HSE06 + spin-orbit coupling predicts that electrons in Pb3SnTe4 (P4/mmm) has a highest power factor over relaxation time (300 K) of 7.0 ×10¹⁰ W/(m K² s), a highest power factor over relaxation time (600 K) of 26 ×10¹⁰ W/(m K² s) and a highest power factor over relaxation time (900 K) of 55 ×10¹⁰ W/(m K² s).
r2SCAN+rVV10 predicts that Sn2O3 (R-3) has a shear modulus of 24 GPa and a Young's modulus of 59 GPa.
r2SCAN+rVV10 gives C12H8N2O4S3 (P-1) an energy of formation of -0.03 eV per atom.
DFT-r2SCAN gives Li4SBr2 (P4122) an electron mass (in the ab plane) of 0.43 m_e and an electron mass (along c) of 0.42 m_e.
r2SCAN and r2SCAN+rVV10 predicts that Rb2LiVS4 (Fddd) has a highest polar longitudinal frequency of 524 cm-1.
r2SCAN+rVV10 gives SrSnO3(010) with a hexagonal NbN(10-10) overlayer (remark: this method failed a lab check: work of separation) a work of separation of 2.05 J/m².
r2SCAN + spin-orbit coupling gives CuScTe2 (C2/m) (remark: The undoped crystal's own electrons and holes change the coefficient by 10 μV/K or more up to 10¹⁸ per cm³ at 300 K, up to 10¹⁹ at 600 K and up to 10²⁰ at 900 K, and the second set's often at heavier doping and lower temperature too. Those values hang on the gap, and on giving electrons and holes the same relaxation time. r2SCAN usually makes a gap too narrow. HSE06 gives these bands a gap of 0.48 eV) a undoped conductivity over relaxation time (best conducting, 300 K) of 0.22 ×10¹⁸ per Ω m s, a undoped conductivity over relaxation time (best conducting, 600 K) of 1.9 ×10¹⁸ per Ω m s, a undoped conductivity over relaxation time (best conducting, 900 K) of 5.3 ×10¹⁸ per Ω m s, a undoped conductivity over relaxation time (second, 300 K) of 0.21 ×10¹⁸ per Ω m s, a undoped conductivity over relaxation time (second, 600 K) of 1.6 ×10¹⁸ per Ω m s and a undoped conductivity over relaxation time (second, 900 K) of 4.6 ×10¹⁸ per Ω m s.
r2SCAN + spin-orbit coupling gives electrons in TmSb (Fm-3m) (remark: The undoped crystal's own electrons and holes change the coefficient by 10 μV/K or more up to 10²⁰ per cm³ at 300 K, up to 10²¹ at 600 K and up to 10²¹ at 900 K, and the second set's often at heavier doping and lower temperature too. Those values hang on the overlap, and on giving electrons and holes the same relaxation time. r2SCAN can close a real gap. In the DFT code and without spin-orbit coupling, HSE06 gives these bands no gap) a Seebeck coefficient at 300 K (doping 1e+18 per cm³) of -7 μV/K, a Seebeck coefficient at 300 K (doping 1e+19 per cm³) of -7 μV/K, a Seebeck coefficient at 300 K (doping 1e+20 per cm³) of -7 μV/K and a Seebeck coefficient at 300 K (doping 1e+21 per cm³) of -10 μV/K.
r2SCAN+U predicts that the CsBa2Cr2F11(101) surface (I4/mmm) (terminated by half a plane of Cs over 2 F) has a moment within spheres of topmost atoms (Cr) of 2.37 μB.
DFT-r2SCAN predicts that a neutral vacancy on the tin sublattice in NbSn2 (Fddd) (site 16g at 0.12 0.12 0.54, Sn-rich) has a unrelaxed formation energy of 2.56 eV and a change of net moment of 0.0 μB.
HSE06+BSE gives MgCN2 (R-3m) (+2% biaxial strain in the (11-20) plane) a binding energy of the lowest direct exciton of 1.629 eV and a refractive index at 589 nm with excitons of 1.923.
HSE06+D3 gives Sr3Ga3TaSi2O14 (P321) a static permittivity of 13.6. Experiment gives Sr3Ga3TaSi2O14 (P321) a static permittivity of 11.8 (langasite type, single crystal, along a, 298 K).